DFT-PBEsol gives In₃NSb₂ in P3m1 a unit-cell volume (6 atoms) of 165.2 Å³.
DFT-r2SCAN predicts that RbNaBa2F6 in P21/c has a unit-cell volume of 386.6 Å³ and a number of atoms in the cell of 20.